Calculated properties

Within DFT (PBE), Al1 K2 Li3 Se4 in C222, No. 21 is found to have a unit cell volume (20 atoms) of 490.6 Å³.
HfTi3O8 in Immm was studied in SevenNet-l3i5+D3(BJ) (machine-learned potential), where its unit cell volume equals 529.0 Å³ and its number of formula units Z equals 4.
Within DFT (r2SCAN), YPd2Ga2 in I4/mmm is found to have a unit cell volume (10 atoms) of 181.8 Å³ and a volume per atom of 18.18 Å³.
Ge3 Mo2 Si5 W2 in Pm, No. 6 was studied in DFT (PBEsol), where its volume of the unit cell equals 167.2 Å³ and its number of atoms in the cell equals 12.
Within DFT (PBE), R8 germanium in R-3, No. 148 is found to have a cell volume (hexagonal axes, 24 atoms) of 518.9 Å³ and a volume per atom of 21.62 Å³.
In2 La8 Y1 in Immm, No. 71 was studied in DFT (r2SCAN), where its volume of the conventional unit cell equals 774.4 Å³ and its number of atoms in the cell equals 22.
Within r²SCAN+U, La4 Li1 Ni1 O8 in Cmmm, No. 65 is found to have a unit cell volume of 363.2 Å³ and a number of formula units Z of 2.
Within DFT (r2SCAN), Ca1 F6 Hg1 Rb2 in R3, No. 146 is found to have a unit cell volume (hexagonal axes, 30 atoms) of 592.5 Å³.
Within r²SCAN+U, Br2 Cu2 O6 Sr2 Te1 in P2₁/c, No. 14 is found to have a unit-cell volume of 461.5 Å³, a number of atoms in the cell of 26 and a volume per atom of 17.75 Å³.
Co5 Cu1 In6 in Cmmm, No. 65 was studied in DFT (PBEsol), where its unit-cell volume equals 356.2 Å³ and its number of formula units Z equals 2.
Ga1 In3 Se4 in Pm, No. 6 was studied in optB88-vdW, where its cell volume V equals 235.1 Å³, its number of atoms in the cell equals 8 and its volume per atom equals 29.39 Å³.
Within PET-MAD-S 1.6 (machine-learned potential), Nb3 Ta10 in P-1, No. 2 is found to have a volume of the unit cell of 236.4 Å³ and a number of atoms in the cell of 13.